First-principles data

When Zr3Co8Zn (space group R3m) is calculated with r²SCAN, the volume dependence of the magnetic moment, ∂ln m/∂ln V is 1.62 and the B is 162 GPa.

We ran r²SCAN on FePdGa2 (space group P4/mmm) and found that its volume dependence of the magnetic moment, ∂ln m/∂ln V is 2.14 and its B is 139 GPa.

When Mn5Ga6 (space group C2/m) is calculated with r²SCAN, the volume dependence of the magnetic moment, ∂ln m/∂ln V is 0.89 and the B is 81.5 GPa.

When Co1 Cu1 Mn4 S8 (space group F-43m, no. 216) is calculated with r²SCAN, the volume dependence of the magnetic moment, ∂ln m/∂ln V is 0.77 and the B is 80.8 GPa.

We ran r²SCAN on V5 Zn1 (space group Cmmm, no. 65) and found that its volume dependence of the magnetic moment, ∂ln m/∂ln V is 3.66 and its B is 131 GPa.

When Ta5 V1 W2 (space group I4/mmm, no. 139) is calculated with r²SCAN, the volume dependence of the magnetic moment, ∂ln m/∂ln V is 3.61 and the B is 210 GPa.

When NiIr2S4 (space group Fd-3m) is calculated with r²SCAN, the volume dependence of the magnetic moment, ∂ln m/∂ln V is 6.88 and the B is 96.4 GPa.

We ran r²SCAN on MnTi3Se6 (space group R-3) and found that its volume dependence of the magnetic moment, ∂ln m/∂ln V is 1.01 and its B is 49.3 GPa.

We ran r²SCAN+U on MoSbO5 (space group P21/c) and found that its volume dependence of the magnetic moment, ∂ln m/∂ln V is 0.17 and its B is 96.6 GPa.

When Mg1 Y4 Zn1 (space group P4/mmm, no. 123) is calculated with r²SCAN, the volume dependence of the magnetic moment, ∂ln m/∂ln V is -0.10 and the B is 46.4 GPa.

We ran r²SCAN on Fe1 Ni1 P2 Sr1 (space group I-4m2, no. 119) and found that its volume dependence of the magnetic moment, ∂ln m/∂ln V is 0.91 and its B is 76.7 GPa.

When Er6MnBi2 (space group P-62m) is calculated with r²SCAN+rVV10 (remark: 4f moments left out), the volume dependence of the magnetic moment, ∂ln m/∂ln V is 0.72 and the B is 60.0 GPa.